{"formula": "InFe₄Hf", "sg": "No. 216", "xc": "r2SCAN", "magnetic moment [μB per formula unit]": 8.74}